At the a thermal average over PBEsol's bands (fitted to HSE06's) level, YKTe₂ (R3̄m) (carriers: electrons) shows a HSE06 conductivity effective mass of electrons of 0.522 m_0. According to a thermal average over PBEsol's bands (fitted to HSE06's), AlGeO₃ (C2/m) (carriers: electrons) has a HSE06 conductivity effective mass of electrons of 0.807 m_0. At the a thermal average over PBEsol's bands (fitted to HSE06's) level, Tb2H4Se (R-3m) shows a HSE06 conductivity effective mass of electrons of 0.502 m_0. According to a thermal average over PBEsol's bands (fitted to HSE06's), Sn₃BaO₄ (P6̄2c) has a HSE06 conductivity effective mass of electrons of 0.631 m_0.